Calculated properties

crystal; space group; functional; mass-specific isochoric heat capacity at 298 K [J/(g K)]
monoclinic Y2O2(SO4); C2/c; r2SCAN meta-GGA; 0.510
trigonal MgCoTeO6; P-31c; r2SCAN+U; 0.516
orthorhombic PdP2O6; Pmna; r2SCAN meta-GGA; 0.524
monoclinic MnAlO(PO4); P21/c; r2SCAN+U; 0.674
rhombohedral MgHgSe2; R3m; r2SCAN+rVV10; 0.247
BeAl2S4; I-42m; r2SCAN meta-GGA; 0.735
Sn4TeS3; Pm; r2SCAN+rVV10; 0.273
orthorhombic Na2PdS2; Cmc21; r2SCAN meta-GGA; 0.534